Computed values

When yttrium indium protactinium selenide (Y3In3PaSe8) [R-3m] is calculated with r²SCAN+rVV10, the avg. Bader vol. (Y) is 15.3 Å3, the avg. Bader vol. (In) is 29.8 Å3, the avg. Bader vol. (Pa) is 21.2 Å3 and the avg. Bader vol. (Se) is 35.9 Å3.